| formula | space group | system | measured | method | r2SCAN harmonic phonon heat capacity at 298 K [J/(mol K)] |
|---|---|---|---|---|---|
| SmNbO4 | C2/c | - | - | r2SCAN, harmonic, at constant volume | 114.6 |
| Mg2WTe2Cl4 | R3m, rhombohedral | - | - | r2SCAN+rVV10, harmonic, at constant volume | 207.9 |
| Li2O | Fm-3m | - | heat capacity = 54.1 J/(mol K) (298 K) | r2SCAN, harmonic, at constant volume | 51.3 |
| Na2Sr2Ti4VSi2O16(PO4) | C2, monoclinic | - | - | r2SCAN, harmonic, at constant volume | 570 |
| PdPtHfS6 | P3m1, trigonal | - | - | r2SCAN+rVV10, harmonic, at constant volume | 198.9 |
| Si2O3(OH)2 | C2 | - | - | r2SCAN+rVV10, harmonic, at constant volume | 117.9 |
| SrCaPb | Pnma, orthorhombic | element: Sr | - | r2SCAN, harmonic, at constant volume | 72.9 |
| NaLiMoO4 | P4_122, tetragonal | element: Li | - | r2SCAN, harmonic, at constant volume | 133.7 |
| BaLa2PtO5 | P4/mbm, tetragonal | element: Ba | - | r2SCAN, harmonic, at constant volume | 191.7 |
| K2Zn3SnAs4 | Cm, monoclinic | - | - | r2SCAN+rVV10, harmonic, at constant volume | 239 |
| Na7Lu8CuS16 | Cm, monoclinic | element: Cu | - | r2SCAN, harmonic, at constant volume | 742 |
| LiB | P6_3/mmc, hexagonal | - | - | r2SCAN, harmonic, at constant volume | 34.8 |
| CaF2 | Fm-3m, cubic | - | heat capacity = 69.3 J/(mol K) (313 K) | r2SCAN, harmonic, at constant volume | 65.1 |
| ZrGe | Cmcm, orthorhombic | element: Ge | - | r2SCAN, harmonic, at constant volume | 46.8 |